Simulation summary

## TiPd4Au4 (I4/mmm)
r2SCAN results
unscreened Drude ħω_p: 4.51 eV
minimum Drude plasma frequency over polarization directions: 4.34 eV
negative of the ratio of the real to the imaginary part of the permittivity at 633 nm: 0.46
total solar absorptance of an opaque surface: 34 %
visible light transmittance of a 10 nm film: 16 %
spectral width of the hyperbolic regime: 0.00 eV

## BaZn2GaSi (I4mm)
r2SCAN results
unscreened Drude ħω_p: 4.53 eV
minimum Drude plasma frequency over polarization directions: 3.72 eV
lowest bulk plasmon energy: 12.09 eV
total solar absorptance of an opaque surface: 46 %
visible light transmittance of a 10 nm film: 24 %
spectral width of the hyperbolic regime: 0.00 eV

## Sc6Cu5Ge (Immm)
r2SCAN results
unscreened Drude ħω_p: 3.70 eV
minimum Drude plasma frequency over polarization directions: 3.11 eV
lowest bulk plasmon energy: 13.13 eV
total solar absorptance of an opaque surface: 47 %
visible light transmittance of a 10 nm film: 42 %
spectral width of the hyperbolic regime: 0.00 eV

## RhIrAl4 (C2/m)
r2SCAN results
unscreened Drude ħω_p: 4.63 eV
minimum Drude plasma frequency over polarization directions: 2.86 eV
lowest bulk plasmon energy: 19.74 eV
total solar absorptance of an opaque surface: 55 %
visible light transmittance of a 10 nm film: 29 %
spectral width of the hyperbolic regime: 0.42 eV

## Fe2NiCuN (P4/mmm)
r2SCAN results
unscreened Drude ħω_p: 3.49 eV
lowest bulk plasmon energy: 12.11 eV
total solar absorptance of an opaque surface: 50 %
visible light transmittance of a 10 nm film: 30 %
mean ε2 over 800–2500 nm (interband only, no Drude term): 26

## Ca2RhZn3 (R-3m)
r2SCAN results
unscreened Drude ħω_p: 4.56 eV
minimum Drude plasma frequency over polarization directions: 3.72 eV
lowest bulk plasmon energy: 11.68 eV
negative of the ratio of the real to the imaginary part of the permittivity at 633 nm: 0.66
total solar absorptance of an opaque surface: 33 %
visible light transmittance of a 10 nm film: 32 %

## NiRuRh (Imm2)
r2SCAN results
unscreened Drude ħω_p: 5.72 eV
minimum Drude plasma frequency over polarization directions: 5.14 eV
lowest bulk plasmon energy: 9.26 eV
negative of the ratio of the real to the imaginary part of the permittivity at 633 nm: 0.81
total solar absorptance of an opaque surface: 21 %
visible light transmittance of a 10 nm film: 9 %

## BiPt4Te8 (R-3m)
r²SCAN+rVV10 results
unscreened Drude ħω_p: 3.05 eV
minimum Drude plasma frequency over polarization directions: 2.80 eV
lowest bulk plasmon energy: 7.66 eV
negative of the ratio of the real to the imaginary part of the permittivity at 633 nm: 0.17
total solar absorptance of an opaque surface: 43 %
visible light transmittance of a 10 nm film: 25 %

## La2IrAgGa (P21/m)
r2SCAN results
unscreened Drude ħω_p: 2.90 eV
minimum Drude plasma frequency over polarization directions: 2.49 eV
lowest bulk plasmon energy: 12.55 eV
negative of the ratio of the real to the imaginary part of the permittivity at 633 nm: 0.10
total solar absorptance of an opaque surface: 42 %
visible light transmittance of a 10 nm film: 28 %

## BaYB12 (Fm-3m)
r2SCAN results
unscreened Drude ħω_p: 4.08 eV
lowest bulk plasmon energy: 1.52 eV
onset of interband transitions: 0.35 eV
energy width of the transparent range above the plasmon: 0.55 eV
total solar absorptance of an opaque surface: 60 %
visible light transmittance of a 10 nm film: 75 %

## WNiIr (Imm2)
r2SCAN results
unscreened Drude ħω_p: 5.36 eV
minimum Drude plasma frequency over polarization directions: 3.22 eV
total solar absorptance of an opaque surface: 38 %
visible light transmittance of a 10 nm film: 13 %
spectral width of the hyperbolic regime: 0.00 eV
mean ε2 over 800–2500 nm (interband only, no Drude term): 37

## Pd2CuZn3Al3 (P-62m)
r2SCAN results
unscreened Drude ħω_p: 5.92 eV
minimum Drude plasma frequency over polarization directions: 5.03 eV
lowest bulk plasmon energy: 16.13 eV
negative of the ratio of the real to the imaginary part of the permittivity at 633 nm: 0.49
total solar absorptance of an opaque surface: 31 %
visible light transmittance of a 10 nm film: 20 %

## Pt5Zn4Ga (P4/mmm)
r2SCAN results
unscreened Drude ħω_p: 7.13 eV
minimum Drude plasma frequency over polarization directions: 6.43 eV
lowest bulk plasmon energy: 15.90 eV
negative of the ratio of the real to the imaginary part of the permittivity at 633 nm: 0.40
total solar absorptance of an opaque surface: 35 %
visible light transmittance of a 10 nm film: 34 %

## Ru2HfSb (P4/mmm)
r2SCAN results
unscreened Drude ħω_p: 3.78 eV
minimum Drude plasma frequency over polarization directions: 2.74 eV
lowest bulk plasmon energy: 21.74 eV
total solar absorptance of an opaque surface: 50 %
visible light transmittance of a 10 nm film: 21 %
spectral width of the hyperbolic regime: 0.07 eV

## Ti4N3 (C2/m)
r2SCAN results
unscreened Drude ħω_p: 3.66 eV
minimum Drude plasma frequency over polarization directions: 3.28 eV
lowest bulk plasmon energy: 14.74 eV
total solar absorptance of an opaque surface: 45 %
visible light transmittance of a 10 nm film: 25 %
spectral width of the hyperbolic regime: 0.00 eV

## Au2SnAs (R-3m)
r2SCAN results
unscreened Drude ħω_p: 7.69 eV
minimum Drude plasma frequency over polarization directions: 6.78 eV
lowest bulk plasmon energy: 10.27 eV
negative of the ratio of the real to the imaginary part of the permittivity at 633 nm: 1.2
total solar absorptance of an opaque surface: 19 %
visible light transmittance of a 10 nm film: 16 %